Simulation summary

| Compound | Space group | Case | Method | Result |
|---|---|---|---|---|
| tetragonal ordered Ge$_{0.125}$Si$_{0.875}$ | P$\bar{4}$m2 | -1.5% strain applied along the [001] axis | HSE06 | theoretical min. direct gap 1.062 eV |
| triclinic C$_{14}$H$_{18}$BrClN$_{2}$ | P$\bar{1}$ | - | r2SCAN+rVV10 | nearest-neighbour H–N distance 1.04 Å; nearest-neighbour C–H distance 1.08 Å; C–C nearest-neighbor distance 1.33 Å; nearest-neighbour C–N distance 1.44 Å; nearest-neighbour C–Br distance 1.91 Å; nearest-neighbour H–Cl distance 1.97 Å |
| tetragonal SiTe$_{3}$ | I4/mcm | - | r2SCAN+rVV10 | total magnetic moment per atom 0.00 μB/atom |
| KHg2RuBr8 | P-1 | - | r2SCAN+rVV10 | absolute value of the spin moment μ$_{S}$ at the Ru site (SOC included) 0.76 μ_B; net spin moment with SOC 0.99 μB per formula unit |